Crystal, Space group, Functional, Result
Ga4PSb3, "Amm2, No. 38", MACE-MPA-0 (machine-learned potential), cell volume V 439.4 Å³; number of formula units Z 2; volume per atom 27.46 Å³
Sc2RhNi intermetallic, "P4/mmm, No. 123", MS-PBEl, cell volume V (Z = 1) 65.48 Å³; volume per atom 16.37 Å³
löllingite-type ruthenium diarsenide, -, r²SCAN, cell volume V 101.2 Å³; number of atoms in the cell 6
zinc manganese iron nitride ZnMn4FeN6, "C2/m, No. 12", r²SCAN, cell volume V (24 atoms) 219.6 Å³; volume per atom 9.150 Å³
magnesium iron aluminum oxide MgFeAlO4, "P4122, No. 91", r2SCAN+U, cell volume V (28 atoms) 277.2 Å³; volume per atom 9.900 Å³
YAg(CO3)2, "C2/c, No. 15", r²SCAN, cell volume V 491.6 Å³; number of atoms in the cell 40
Sr4PBiO, "I4mm, No. 107", PBE0, cell volume V 411.1 Å³; number of atoms in the cell 14
Hf3TaFe8 intermetallic, "P3m1, No. 156", r²SCAN, cell volume V 171.4 Å³; number of formula units Z 1
D022 TaNi3, I4/mmm, r²SCAN, cell volume V (8 atoms) 96.08 Å³; volume per atom 12.01 Å³
PbSnTe2, P4/mmm, LDA, cell volume V 126.7 Å³; number of atoms in the cell 4
calcium thulium sulfide Ca2Tm5S8, "I4/mmm, No. 139", r²SCAN, cell volume V 654.9 Å³; number of atoms in the cell 30
hafnium zirconium iodide HfZrI4, "Pmn21, No. 31", r2SCAN+rVV10, cell volume V 381.7 Å³; number of formula units Z 2; volume per atom 31.81 Å³